r2SCAN run on Ba3Zn4Si4 in Immm (remark: metallic, and in good metals electrons carry most of the heat) finished: bulk/shear modulus ratio = 1.46, P-wave velocity V_P = 4.58 km s⁻¹, transverse speed of sound = 2.74 km s⁻¹, v_m = 3.03 km s⁻¹, Debye temperature T_D = 314 K, lower limit of lattice thermal conductivity = 0.68 W m⁻¹ K⁻¹
r2SCAN+rVV10 run on La₂AuGaTe₅ in Cmc2₁, #36 finished: m_e* = 0.21 m₀